DFT results

Compound & Symmetry & Case & Method & Remark & Result \\
\hline
Mg2Co3O8 & P63mc & - & r²SCAN+SOC & - & m$_L$(Co) with spins along the c direction 0.016 μB; orbital moment μ$_L$ of Co for spins parallel to the a axis 0.024 μB \\
Ba$_2$ZnN$_2$ & I4/mmm & T/K = 300 & r2SCAN meta-GGA & - & wavenumber below which modes carry 50% of the heat in a polycrystal with 100 nm grains 72 1/cm; wavenumber below which modes carry 90% of the heat in a polycrystal with 100 nm grains 275 1/cm \\
Cs$_2$HgI$_2$Br$_2$ & P2$_1$/m & - & r²SCAN+rVV10 & - & Br 4p orbital occupancy per atom 5.7; mean energy of the filled bromine 4p states measured from the valence band edge -1.10 eV \\
ordered Hf$_{0.2}$Zr$_{0.8}$N(310) & I4/m & top layer HfZr$_4$N$_5$, then HfZr$_4$N$_5$ & r2SCAN meta-GGA & - & outward shift δz of outer N atoms with respect to mid-slab 0.07 angstrom; outward shift δz of outer Zr atoms with respect to mid-slab -0.12 angstrom; outward shift δz of outer Hf atoms with respect to mid-slab -0.13 angstrom \\
rock-salt LuTe & Fm-3m & - & r²SCAN+rVV10 & - & interband ε$_2$ at 3 eV 1.6; interband ε$_2$ at 5 eV 10 \\
Ca$_2$NiIr$_4$P$_3$ & P$\bar{4}$m2 & - & r2SCAN meta-GGA & metallic, and in good metals electrons carry most of the heat & ratio of bulk to shear moduli (K/G) 3.04; speed of longitudinal sound waves 5.03 km s⁻¹; transverse speed of sound 2.40 km s⁻¹; Debye sound velocity v$_D$ 2.70 km s⁻¹; Debye temperature 320 K; minimum phonon thermal conductivity 0.86 W/m-K \\
CeZr$_2$GeO$_8$ & I$\bar{4}$2m & - & r²SCAN shifted to the HSE06 gap & - & n$_∞$ 2.16; high-frequency dielectric constant 4.65; index of refraction n for 589 nm light 2.23; long-wavelength birefringence 0.045; optical anisotropy Δn (589 nm) 0.041; reciprocal dispersive power 19 \\
Fr$_3$P & P6$_3$/mmc & - & r²SCAN+rVV10 & - & electric field gradient V$_{zz}$ at P 0.30 ×10²¹ V/m²; phosphorus electric field gradient (EFG) asymmetry parameter 0.00 \\
MnCuAu$_2$ & P4/mmm & - & r2SCAN meta-GGA & - & magnitude of the Cu quadrupole coupling constant 4.69 MHz; highest pure quadrupole resonance frequency of copper 2.35 MHz \\
NbRuRhIr & Pmmm & - & r2SCAN meta-GGA & - & electric field gradient V$_{zz}$ at Nb 1.20 ×10²¹ V/m²; niobium electric field gradient (EFG) asymmetry parameter 0.71; magnitude of the Nb quadrupole coupling constant 9.32 MHz; highest pure quadrupole resonance frequency of niobium 1.49 MHz; ruthenium electric field gradient (EFG) asymmetry parameter 0.56 \\
Ge$_2$ReO$_6$ & P$\bar{3}$1m & - & r²SCANh & - & magnetic moment 0.00 μ_B/atom \\
BaSrAu$_2$Bi$_2$ & P$\bar{3}$m1 & - & HSE06 hybrid DFT & - & bandgap calculated with spin–orbit coupling (SOC) 0.00 eV \\